First-principles data

| Formula | Symmetry | Case | Functional | Volume [Å³/atom] |
|---|---|---|---|---|
| Y2Pt3Ga9 | C2/c | - | DFT (r2SCAN) | 17.1 |
| ordered ScSe0.2S0.8 | No. 166 | - | DFT (r2SCAN) | 18.2 |
| ScAl2N3 | I-4m2 | +2% uniaxial strain along [001] | WC | 11.8 |
| C4Cl3CoO4Sn | No. 146 | - | PET-OMat-S+D3(BJ) (machine-learned potential) | 20.2 |
| Pd2Yb5 | No. 15 | - | DFT (r2SCAN) | 27.3 |
| RuY2Si | No. 123 | - | MACE-MPA-0 (machine-learned potential) | 20.9 |
| alpha-PtO2 | P-3m1 | - | r2SCAN+U | 12.0 |
| BiCdMgLi2Sb | No. 25 | - | r2SCAN0 | 25.1 |
| Ga2CuRh4Mn | No. 123 | - | PET-OMat-S (machine-learned potential) | 13.6 |
| chalcopyrite copper gallium telluride | - | +1% uniaxial strain along [110] | PET-OMat-S (machine-learned potential) | 28.3 |
| Ti2BaAs2 | No. 139 | - | DFT (r2SCAN) | 23.6 |
| Co7V3 | No. 12 | -0.5% biaxial strain in the (100) plane | PET-OMAD-S (machine-learned potential) | 10.5 |